DFT results

compound, space group, theory, result
Ru2Pd3, R-3m, DFT (r2SCAN), "unit cell volume (hexagonal axes, 15 atoms) 214.5 Å³; volume per atom 14.30 Å³"
Ta7Cr6, R-3m, MACE-MPA-0 (machine-learned potential), unit cell volume (hexagonal axes) 594.6 Å³; number of atoms in the cell 39
Na4RuO5, C2, DFT (r2SCAN), unit cell volume 252.4 Å³; number of atoms in the cell 20
Co3GaVSe8, R3m, DFT (PBEsol), "unit cell volume (hexagonal axes, Z = 3) 719.6 Å³"
ordered Zn0.5Cd0.5Te, P-4m2, DFT (PBEsol), unit cell volume (4 atoms) 124.3 Å³
MnPd2Ni, Pmm2, DFT (PBEsol), unit cell volume 53.19 Å³; number of formula units Z 1; volume per atom 13.30 Å³
MnAl2O4 spinel, -, DFT (PBEsol), unit cell volume 549.4 Å³; number of formula units Z 8; volume per atom 9.810 Å³
NbPd, P4/mmm, mBEEF, unit cell volume 31.52 Å³; number of atoms in the cell 2
Li2As3, C2/m, DFT (LDA), unit cell volume 431.2 Å³; number of formula units Z 4; volume per atom 21.56 Å³
Ga3BN2As2, Pm, DFT (r2SCAN), unit cell volume 115.9 Å³; number of atoms in the cell 8
SnS2, I-42d, DFT (PBE), unit cell volume 371.3 Å³; number of atoms in the cell 12; volume per atom 30.94 Å³
SnSi3Ge4, P3m1, GFN1-xTB (tight binding), unit cell volume 194.0 Å³; number of formula units Z 1